DFT results

C2Cl4F2 (P2_1/c) by rev-vdW-DF2 -> net spin moment 0.00 μ_B/atom